DFT results

When Mo4 Si1 in P-4m2 is calculated with r²SCAN, the energy of formation is -0.2 eV/atom. We ran r²SCAN on Al1 Hf1 Rh1 V1 in F-43m and found that its Curie temperature is 699 K, its mean field temperature is 908 K, its Curie Weiss temperature is 908 K, its magnon bandwidth is 259 meV, its spin wave stiffness is 499 meV Å² and its exchange stiffness is 9.5 pJ/m. When Fe3 Ge1 Ti2 in P6₃/mmc is calculated with r²SCAN, the colour CIELAB (L*) is 80, the colour CIELAB (a*) is 0.00, the colour CIELAB (b*) is 3 and the colour CIELAB (C*) is 3. When SrS(100) grown on AgGaS₂(101) is calculated with r2SCAN+rVV10 with HSE06 band edges, the valence offset (film less substrate) is -0.276 eV and the conduction offset (film less substrate) is 0.869 eV. We ran r²SCAN on Pt9 Sb1 Y2 in P4/mmm and found that its plasma frequency is 3.03 eV, its rms Fermi velocity is 3.61 ×10⁵ m/s, its resistivity times mean free path is 22.4 ×10⁻¹⁶ Ω m², its lowest plasma frequency is 2.88 eV, its highest plasma frequency is 3.10 eV and its resistivity times mean free path along best axis is 21.9 ×10⁻¹⁶ Ω m². When K3 Ni1 Np2 O9 in P-3m1 is calculated with r2SCAN+U, the theoretical band gap is 0.0 eV. We ran HSE06+SOC on the GaSb–CdTe₀.₅₆₂₅S₀.₄₃₇₅ heterointerface (substrate: GaSb(110)) and found that its hole barrier from the first layer into the second is 0.997 eV, its theoretical first layer's gap is 0.593 eV and its theoretical second layer's gap is 1.251 eV. When Cr1 Ni2 O24 P6 Ti3 in R3 is calculated with r2SCAN+U, the magnetisation is 0.054 T. When Ni1 O6 Ta1 V1 in C2/m is calculated with r²SCAN, the volume is 11 Å³/atom. When a film of amorphous Ta₀.₆Nb₀.₄O₂.₅ on Si₃Ge is calculated with dielectric-dependent PBE0 (remark: a learned potential made the glass; this method failed its lab check), the theoretical insulator gap is 5.430 eV. We ran r²SCAN on Ca1 Pt3 in R-3m and found that its mean Bader charge (Ca) is 1.45 e and its mean Bader charge (Pt) is -0.48 e. When Al1 Cu1 Pd1 Pt1 in Pmmm is calculated with r²SCAN, the interband ε2 (3 eV) is 11 and the interband ε2 (5 eV) is 5.2. We ran r2SCAN+SOC on p-type carriers in N3 Sr2 Ta1 in Cmc2₁ and found that its highest power factor over relaxation time (300 K) is 9.7 ×10¹⁰ W/(m K² s), its highest power factor over relaxation time (600 K) is 17 ×10¹⁰ W/(m K² s) and its highest power factor over relaxation time (900 K) is 19 ×10¹⁰ W/(m K² s). When La2WO6 in Pmn21 is calculated with r²SCAN, the shear modulus is 49.3 GPa, the Young's modulus is 131 GPa, the Poisson ratio is 0.33, the density is 6.82 g/cm³, the hydrostatic bulk modulus is 128 GPa and the universal anisotropy index is 0.11. We ran PBEsol on Ag4 Rh1 in I4/m ([001] axis strained uniaxially by +2.4%) and found that its lowest optical phonon at the zone centre (negative if imaginary) is 114.8 cm⁻¹. When Ca1 La1 Se1 Te1 in P4mm ((4,4) superlattice) is calculated with PBEsol, the density of states within about 0.4 eV of the Fermi level is 0.414 states/eV per atom. When the interchange of one O atom and one P atom in rhodium(III) phosphate in Imma (charge: 0) is calculated with r²SCAN (remark: ends as another defect, in which an exchanged atom lies far from the site that it was given), the energy to exchange two nearby atoms is 7.01 eV. When Y2NiPt3Al2 in P3m1 is calculated with r²SCAN, the absorption of a small sphere in water (400 to 700 nm) is 23 μm²/μm³ and the absorption of a small sphere in water (700 to 1350 nm) is 5.7 μm²/μm³. We ran r²SCAN on Ag2 Sn2 Y1 in I4/mmm and found that its colour CIELAB (L*) is 76, its colour CIELAB (a*) is 0.00, its colour CIELAB (b*) is 6 and its colour CIELAB (C*) is 6. When Mn1 N2 Zn1 in P1 (double counting: following, bands: r2scan, kelvin: 600) is calculated with r2SCAN+DMFT at 600 K, paramagnetic, the paramagnet's gap by DMFT is 0.0 eV, the lasting local moment by DMFT is 3.41 μB and the instantaneous local moment by DMFT is 3.66 μB. We ran r²SCAN on Ba4 Lu1 O8 Sb1 in Cmmm and found that its energy above hull is 0.0 meV/atom, its cohesive energy is 5.61 eV/atom, its density is 6.88 g/cm³ and its formation energy with spin-orbit coupling is -2.914 eV/atom. When C9H17NO6 in P21 is calculated with r2SCAN+rVV10 and r2SCAN, the strongest infrared line is 1845 cm-1, the strongest infrared line's intensity is 1991 km/mol, the total infrared intensity is 16895 km/mol and the highest polar longitudinal frequency is 3607 cm-1. We ran HSE06 on Mg3Si9B36C in R3m and found that its theoretical least direct gap is 1.64 eV and its theoretical band gap with spin-orbit coupling is 1.64 eV. We ran SevenNet-l3i5 (machine-learned potential) on Fe4Co6Pd5Pt in P-1 and found that its energy of formation is 0.1 eV/atom.